Calculated properties

ordered InSe0.5S0.5 (P4/nmm, tetragonal) by r2SCAN+rVV10 => density ρ 6.06 g/cc, ΔE vs. competing phases 40 meV per atom, cohesive energy 3.41 eV atom⁻¹
YLiRb2F6 (Fm-3m, cubic) by DFT-r2SCAN => density ρ 4.08 g/cc, ΔE vs. competing phases 30 meV per atom, cohesive energy 4.85 eV atom⁻¹
PdNi2F6 (P-31m, trigonal) by r2SCAN+rVV10 => density ρ 5.31 g/cc, ΔE vs. competing phases 11 meV per atom, cohesive energy 4.16 eV atom⁻¹
DyOI (P4/nmm, tetragonal) by DFT-PBE => density ρ 6.29 g/cc, ΔE vs. competing phases -112 meV per atom
Rb2O2H(OH)·H2O (Pm, monoclinic) by r2SCAN+rVV10 => density ρ 2.96 g/cc, ΔE vs. competing phases 141 meV per atom, cohesive energy 3.36 eV atom⁻¹
K2CaC4 (P42/nnm) by DFT-r2SCAN => density ρ 1.46 g/cc, cohesive energy 4.77 eV atom⁻¹
TiNiBi2O6 (P21/c, monoclinic) by r2SCAN+U => density ρ 8.59 g/cc
LaGe5 (Immm) by DFT-r2SCAN => density ρ 6.56 g/cc, ΔE vs. competing phases 115 meV per atom, cohesive energy 4.15 eV atom⁻¹, DOS(EF) 0.43 per eV per atom
Mo2FeMgO8 (C2/m, monoclinic) by r2SCAN+U => density ρ 4.14 g/cc, ΔE vs. competing phases 14 meV per atom
Mn2O3F (Amm2) by r2SCAN+U => density ρ 4.71 g/cc, ΔE vs. competing phases 34 meV per atom
U3BC3 (P4/nmm, tetragonal) by DFT-r2SCAN => density ρ 12.97 g/cc, cohesive energy 6.84 eV atom⁻¹, DOS(EF) 0.82 per eV per atom
Ni3Mn12CrSi26 (P1, triclinic) by DFT-r2SCAN => density ρ 5.35 g/cc, cohesive energy 4.42 eV atom⁻¹, DOS(EF) 0.00 per eV per atom
NiMnP2 (P21/m, monoclinic) by r2SCAN+rVV10 => density ρ 6.12 g/cc, ΔE vs. competing phases 31 meV per atom, cohesive energy 4.40 eV atom⁻¹, DOS(EF) 0.39 per eV per atom
BiKF6 (R-3, rhombohedral) by DFT-PBE => density ρ 2.99 g/cc, ΔE vs. competing phases -192 meV per atom, cohesive energy 3.51 eV atom⁻¹
Mg4ReN5 (I4/m) by r2SCAN+rVV10 => density ρ 6.00 g/cc, cohesive energy 4.69 eV atom⁻¹
SnZnRb2S4 (I-4, tetragonal) by DFT-PBEsol => density ρ 3.62 g/cc
zinc-blende ZnO, +1.2% (001) biaxial strain by DFT-PBEsol => density ρ 5.679 g/cc, average nearest-neighbor distance ⟨dNN⟩ 1.978 angstrom, shortest center-to-vertex distance in the Zn coordination polyhedron 1.978 angstrom, maximum first-shell bond length around zinc 1.978 angstrom, out-of-plane strain normal to (001) -1.890 %; vs experiment: unstrained ZnO (P63mc): density = 5.61 g/cm³ (theoretical density)
Ru4YLa (F-43m, cubic) by DFT-r2SCAN => density ρ 9.55 g/cc, ΔE vs. competing phases 77 meV per atom, cohesive energy 5.70 eV atom⁻¹, DOS(EF) 0.89 per eV per atom
KClO4 (I41/a, tetragonal) by rev-vdW-DF2 => density ρ 2.56 g/cc; vs experiment: KClO4 (orthorhombic, Pnma): density = 2.52 g/cm³
Rh3HoO6 (C2/m, monoclinic) by DFT-r2SCAN => density ρ 7.72 g/cc
VAlCa2O6 (R-3, rhombohedral) by DFT-r2SCAN => density ρ 4.11 g/cc, ΔE vs. competing phases 50 meV per atom, cohesive energy 6.06 eV atom⁻¹
LiLa2FeO6 (R-3) by DFT-r2SCAN => density ρ 6.47 g/cc, ΔE vs. competing phases -91 meV per atom, cohesive energy 5.89 eV atom⁻¹
Li3MnScO5 (C2/m) by DFT-r2SCAN => density ρ 3.69 g/cc, ΔE vs. competing phases 49 meV per atom, cohesive energy 5.22 eV atom⁻¹
SnCsI3 (C2/m, monoclinic) by r2SCAN+rVV10 => density ρ 4.69 g/cc, cohesive energy 2.75 eV atom⁻¹
Al2Te5 (C2/m, monoclinic) by r2SCAN+rVV10 => density ρ 5.05 g/cc, ΔE vs. competing phases -8 meV per atom, cohesive energy 3.24 eV atom⁻¹
Ca2FeOsO6 (P21/m) by DFT-r2SCAN => density ρ 6.17 g/cc, cohesive energy 5.62 eV atom⁻¹
TlCaLi (P-6m2, hexagonal) by DFT-r2SCAN => density ρ 5.37 g/cc, ΔE vs. competing phases 38 meV per atom, cohesive energy 2.26 eV atom⁻¹, DOS(EF) 0.70 per eV per atom
LaBO3 (Pnma, orthorhombic) by r2SCAN+rVV10 => density ρ 5.37 g/cc, ΔE vs. competing phases -64 meV per atom, cohesive energy 7.21 eV atom⁻¹; vs experiment: LaBO3 (high-temperature monoclinic, P21/m): density = 5.12 g/cm³ (X-ray density)
MnBa3O4 (Pmn21, orthorhombic) by r2SCAN+rVV10 => density ρ 5.23 g/cc, cohesive energy 5.21 eV atom⁻¹
Na2CrCl4 (Pbam) by DFT-PBE => density ρ 2.43 g/cc, ΔE vs. competing phases 64 meV per atom, cohesive energy 3.16 eV atom⁻¹, DOS(EF) 0.15 per eV per atom
KAg3F3 (C2/m) by DFT-r2SCAN => density ρ 6.03 g/cc, ΔE vs. competing phases 19 meV per atom, cohesive energy 3.24 eV atom⁻¹, DOS(EF) 0.08 per eV per atom
ScOI (Pmmn, orthorhombic) by r2SCAN+rVV10 => density ρ 4.53 g/cc, ΔE vs. competing phases 26 meV per atom, cohesive energy 5.65 eV atom⁻¹